Within SevenNet-l3i5 (machine-learned potential), Cu3Pb3Se5Te (P3m1) is found to have a unit-cell volume (12 atoms) of 285.0 Å³.
CaCo2Ge2 (I4/mmm, No. 139) was studied in r²SCAN, where its unit cell volume equals 159.3 Å³ and its number of atoms in the cell equals 10.
CN4Nb4W (P-6m2, No. 187) was studied in PET-OMat-S (machine-learned potential), where its volume of the unit cell equals 110.8 Å³ and its number of formula units Z equals 1.
LuScO3 (R-3) was studied in PBE, where its cell volume V (hexagonal axes, Z = 6) equals 386.1 Å³.